When Sn3Ge2Si (P3m1) is calculated with GFN1-xTB (tight binding), the atomic volume is 28 Å^3/atom.